Calculated properties

Calculations on Pt2AlCrO8 (No. 71) (600 K) with r2SCAN meta-GGA (remark: metallic, and in good metals electrons carry most of the heat; the lattice part leaves out scattering by electrons, so may be too high) yield a lattice thermal conductivity within one 100 nm grain (a) of 20 W/(m K), a lattice thermal conductivity within one 100 nm grain (b) of 10 W/(m K) and a lattice thermal conductivity within one 100 nm grain (c) of 7.5 W/(m K).

Calculations on CaSc2Te4 (P2/m) with HSE06 hybrid DFT yield a calculated band gap of 0.85 eV.

Calculations on Ca2Ir2P (No. 15) with r2SCAN meta-GGA (remark: metallic, and in good metals electrons carry most of the heat) yield a bulk over shear modulus of 2.52, a longitudinal sound speed of 4.30 km/s, a transverse sound speed of 2.19 km/s, a mean sound speed of 2.46 km/s, a Debye temperature of 270 K and a minimum lattice thermal conductivity of 0.66 W/(m K).

With r2SCAN+rVV10, we obtain for the monolayer SnO/1T-TaSe2 interface a unrelaxed work of separation of 0.247 J/m², a spacing of 3.50 Å and a work function of the contact of 4.82 eV.

Calculations on silicon(IV) selenide (No. 164) (-1% axial strain in the [11-20] direction) with r2SCAN+D3(BJ) yield an energy relative to the unstrained cell of 1.145 meV/atom and a uniaxial stress, positive in tension of -1.690 GPa.

Calculations on K2Co3V2O8(OH)2 (C2/m) with r2SCAN+U yield an elastic constant (C46) of -5.0 GPa.

With r2SCAN with HSE06 band edges, we obtain for Ru2Si on diamond(111) (remark: this method failed its lab check) an electron barrier of 4.27 eV and a hole barrier of 1.02 eV.

Calculations on the GaN(0001)/V2AlC interface with r2SCAN meta-GGA yield an interface energy of 0.98 J/m².